Computed values

At the r2SCAN level, Ni4Pt5 (I4/mmm) shows a reflectance at a wavelength of 450 nm of 65 %, a reflectance at a wavelength of 550 nm of 70 %, a reflectance at a wavelength of 633 nm of 74 % and a reflectance at a wavelength of 650 nm of 74 %.

According to r2SCAN+rVV10, La4SbTe3 (Cmmm) has a reflectance at a wavelength of 450 nm of 26 %, a reflectance at a wavelength of 550 nm of 21 %, a reflectance at a wavelength of 633 nm of 21 % and a reflectance at a wavelength of 650 nm of 20 %.

At the r2SCAN level, Pd5InAl4 (P4/mmm) shows a reflectance at a wavelength of 450 nm of 35 %, a reflectance at a wavelength of 550 nm of 33 %, a reflectance at a wavelength of 633 nm of 76 % and a reflectance at a wavelength of 650 nm of 82 %.

At the r2SCAN level, Au2Ca3 (R-3) shows a reflectance at a wavelength of 450 nm of 66 %, a reflectance at a wavelength of 550 nm of 71 %, a reflectance at a wavelength of 633 nm of 71 % and a reflectance at a wavelength of 650 nm of 71 %.